Simulation summary

Task: estimate the r²SCAN+U result for MgNiTi2O6 (R3).
Answer: magnetic moment 0.00 μ_B/atom

Task: estimate the r²SCAN result for LiPd7 (Fm-3m).
Answer: density ρ 10.68 g cm⁻³, decomposition energy (negative if stable) -12 meV per atom, cohesive energy (E_coh) 3.94 eV per atom and density of states at the Fermi energy 0.93 per eV per atom